1. Ca2Ni2Zn (#15): DFT-r2SCAN principal EFG component V_zz at the Ca site 3.17 ×10²¹ V/m², (V_xx − V_yy)/V_zz at the Ca site 0.59, absolute value of the nuclear quadrupole coupling constant of calcium 3.13 MHz, highest Ca NQR frequency 0.646 MHz, principal EFG component V_zz at the Ni site -3.31 ×10²¹ V/m², (V_xx − V_yy)/V_zz at the Ni site 0.59
2. yttrium scandate (#194): DFT-r2SCAN principal EFG component V_zz at the Y site 12.5 ×10²¹ V/m², (V_xx − V_yy)/V_zz at the Y site 0.00, principal EFG component V_zz at the Sc site -5.94 ×10²¹ V/m², (V_xx − V_yy)/V_zz at the Sc site 0.00, absolute value of the nuclear quadrupole coupling constant of scandium 31.6 MHz, highest Sc NQR frequency 6.77 MHz
3. K3Cu2MgF9 (Pmmm): r²SCAN+U principal EFG component V_zz at the Cu site 32.7 ×10²¹ V/m², (V_xx − V_yy)/V_zz at the Cu site 0.31, absolute value of the nuclear quadrupole coupling constant of copper 174 MHz, highest Cu NQR frequency 88.2 MHz, principal EFG component V_zz at the Mg site -0.92 ×10²¹ V/m², (V_xx − V_yy)/V_zz at the Mg site 0.48
4. MnInIBr2 (#11): r²SCAN+U+rVV10 principal EFG component V_zz at the Mn site -0.41 ×10²¹ V/m², (V_xx − V_yy)/V_zz at the Mn site 0.97, absolute value of the nuclear quadrupole coupling constant of manganese 3.29 MHz, highest Mn NQR frequency 0.875 MHz, principal EFG component V_zz at the In site 2.78 ×10²¹ V/m², (V_xx − V_yy)/V_zz at the In site 0.76
5. WNi9Al2 (#123): DFT-r2SCAN principal EFG component V_zz at the W site 4.90 ×10²¹ V/m², (V_xx − V_yy)/V_zz at the W site 0.00, principal EFG component V_zz at the Al site 0.16 ×10²¹ V/m², (V_xx − V_yy)/V_zz at the Al site 0.00, absolute value of the nuclear quadrupole coupling constant of aluminum 0.572 MHz, highest Al NQR frequency 0.172 MHz
6. BaPtIn2 (#63): DFT-r2SCAN principal EFG component V_zz at the Ba site 11.6 ×10²¹ V/m², (V_xx − V_yy)/V_zz at the Ba site 0.73, absolute value of the nuclear quadrupole coupling constant of barium 66.2 MHz, highest Ba NQR frequency 35.9 MHz, principal EFG component V_zz at the In site 9.12 ×10²¹ V/m², (V_xx − V_yy)/V_zz at the In site 0.14
7. CoRh2Ir (Pmmm): DFT-r2SCAN principal EFG component V_zz at the Co site 2.60 ×10²¹ V/m², absolute value of the nuclear quadrupole coupling constant of cobalt 26.4 MHz, highest Co NQR frequency 5.53 MHz, principal EFG component V_zz at the Rh site -1.58 ×10²¹ V/m², (V_xx − V_yy)/V_zz at the Rh site 0.16
8. HfVInC (#186): DFT-r2SCAN principal EFG component V_zz at the Hf site 16.4 ×10²¹ V/m², (V_xx − V_yy)/V_zz at the Hf site 0.00, absolute value of the nuclear quadrupole coupling constant of hafnium 1335 MHz, highest Hf NQR frequency 286 MHz, principal EFG component V_zz at the V site 0.11 ×10²¹ V/m², (V_xx − V_yy)/V_zz at the V site 0.00
9. Ni5GaP (#123): DFT-r2SCAN principal EFG component V_zz at the Ga site -1.07 ×10²¹ V/m², (V_xx − V_yy)/V_zz at the Ga site 0.00, absolute value of the nuclear quadrupole coupling constant of gallium 4.43 MHz, highest Ga NQR frequency 2.21 MHz, principal EFG component V_zz at the P site 1.57 ×10²¹ V/m², (V_xx − V_yy)/V_zz at the P site 0.00
10. MgAu4In (#65): DFT-r2SCAN principal EFG component V_zz at the Mg site -0.67 ×10²¹ V/m², (V_xx − V_yy)/V_zz at the Mg site 0.23, absolute value of the nuclear quadrupole coupling constant of magnesium 3.20 MHz, highest Mg NQR frequency 0.952 MHz, principal EFG component V_zz at the In site -0.73 ×10²¹ V/m², (V_xx − V_yy)/V_zz at the In site 0.83
11. YNi3Cu2 (#191): DFT-r2SCAN principal EFG component V_zz at the Y site 5.12 ×10²¹ V/m², (V_xx − V_yy)/V_zz at the Y site 0.00, principal EFG component V_zz at the Ni site 3.48 ×10²¹ V/m², (V_xx − V_yy)/V_zz at the Ni site 0.68, absolute value of the nuclear quadrupole coupling constant of nickel 13.6 MHz, highest Ni NQR frequency 7.32 MHz
12. LaAu2As2 (Cmcm): DFT-r2SCAN principal EFG component V_zz at the La site 0.52 ×10²¹ V/m², absolute value of the nuclear quadrupole coupling constant of lanthanum 2.61 MHz, highest La NQR frequency 0.558 MHz
13. Hf2ZrFeCu2Al3 (#38): DFT-r2SCAN principal EFG component V_zz at the Hf site -13.7 ×10²¹ V/m², (V_xx − V_yy)/V_zz at the Hf site 0.27, absolute value of the nuclear quadrupole coupling constant of hafnium 1113 MHz, highest Hf NQR frequency 237 MHz, principal EFG component V_zz at the Zr site -5.01 ×10²¹ V/m², (V_xx − V_yy)/V_zz at the Zr site 0.05
14. Cu2MnAlSe4 (#82): DFT-r2SCAN principal EFG component V_zz at the Mn site -0.76 ×10²¹ V/m², (V_xx − V_yy)/V_zz at the Mn site 0.00, absolute value of the nuclear quadrupole coupling constant of manganese 6.07 MHz, highest Mn NQR frequency 1.82 MHz, principal EFG component V_zz at the Al site 0.02 ×10²¹ V/m², principal EFG component V_zz at the Se site 6.58 ×10²¹ V/m²
15. Ta2Ir3B5 (#44): DFT-r2SCAN principal EFG component V_zz at the Ta site 14.5 ×10²¹ V/m², (V_xx − V_yy)/V_zz at the Ta site 0.45, absolute value of the nuclear quadrupole coupling constant of tantalum 1111 MHz, highest Ta NQR frequency 233 MHz
16. Pt2Ag2Au3 (C2/m): DFT-r2SCAN principal EFG component V_zz at the Ag site -3.15 ×10²¹ V/m², (V_xx − V_yy)/V_zz at the Ag site 0.72